DFT results

Compound  Space group  Method  Result  expt.
O3 Rb3 S1 V1  P21/m  DFT (r2SCAN)  convex hull distance ΔE_hull 0.0 meV atom⁻¹; cohesion energy 4.46 eV atom⁻¹; crystal density 3.51 g/cc  -
NH4CoPO4·H2O  Pnma  r2SCAN+U+rVV10  convex hull distance ΔE_hull 0.0 meV atom⁻¹; crystal density 2.72 g/cc  NH4CoPO4(H2O) (orthorhombic, Pmn21): density 2.66 g/cm³
As3 Ge1 Na1  P21/m  r2SCAN+rVV10  convex hull distance ΔE_hull 29 meV atom⁻¹; cohesion energy 3.09 eV atom⁻¹; crystal density 4.41 g/cc  -
Cl4 Na1 Pu1  P4/mmm  r2SCAN+U  convex hull distance ΔE_hull 26 meV atom⁻¹; crystal density 4.43 g/cc  -